Compound  Space group  Method  Result
Cs4GaB3Se12  P1  PBE  cell volume V (20 atoms) 638.8 Å³
ZrTiVN4  Cmc21  r2SCAN+SOC  cell volume V 282.0 Å³; number of formula units Z 4
Ca3Ag4Zn4  C2/m  r²SCAN  cell volume V 475.2 Å³; number of formula units Z 2
CuSe6F2  P-1  r2SCAN+rVV10  cell volume V 198.5 Å³; number of atoms in the cell 9
Cu5Si  P-62m  WC  cell volume V 68.68 Å³; number of formula units Z 1; volume per atom 11.45 Å³
CaZnGeSb2  P-6m2  LDA  cell volume V (Z = 2) 270.7 Å³
Ni6O5(OH)2  R-3m  r2SCAN+U+rVV10  cell volume V (hexagonal axes) 382.9 Å³; number of atoms in the cell 45
Mg3Hg3Se5Te  P3m1  HSE06  cell volume V 346.6 Å³; number of formula units Z 1; volume per atom 28.89 Å³
NaLaPt2O6  P21/m  r²SCAN  cell volume V 241.2 Å³; number of atoms in the cell 20; volume per atom 12.06 Å³
GeSi3  R3m  PET-MAD-S 1.6 (machine-learned potential)  cell volume V (hexagonal axes) 249.1 Å³; number of formula units Z 3
Si2GeC3  Cm  PBEsol  cell volume V (48 atoms) 523.8 Å³; volume per atom 10.91 Å³
Y2(CO3)3  Amm2  r²SCAN  cell volume V (Z = 2) 368.2 Å³; volume per atom 13.15 Å³
ZnMnF4  P-4m2  r2SCAN+U  cell volume V 68.82 Å³; number of formula units Z 1
AsAlNP  Pmm2  r²SCAN  cell volume V 62.60 Å³; number of atoms in the cell 4; volume per atom 15.65 Å³
ZrMn4Pt15  P4/mmm  r²SCAN  cell volume V (20 atoms) 304.4 Å³
In3O3(BO3)  P63/m  r²SCAN  cell volume V 256.8 Å³; number of formula units Z 2